Simulation summary

At the HSE06 level, the vacancy-Nb pair (VZr–NbZr) in monoclinic zirconia (remark: shallow levels aren't counted) shows a q_min (most negative stable charge) of -4 e.
According to HSE06, the F-As pair (Fᵢ–As_Si) in alpha-quartz silica (remark: the host may rearrange around As_Si–F_i(-2); shallow levels aren't counted) has a q_min (most negative stable charge) of -2 e.